Calculated properties

tetragonal La₄NiB₁₄ (P4/mnc, No. 128); DFT (r2SCAN); E_hull: 85 meV/atom; cohesive energy per atom: 6.15 eV per atom; DOS at E_F: 0.16 per eV per atom; γ_band: 7.2 mJ/(mol K²); density: 5.73 g/cm³
Ti2NbSn (Cmcm); DFT (r2SCAN); E_hull: 0.0 meV/atom; cohesive energy per atom: 5.12 eV per atom; DOS at E_F: 0.87 per eV per atom; γ_band: 8.24 mJ/(mol K²); density: 7.09 g/cm³; ΔE_f with SOC: -0.358 eV per atom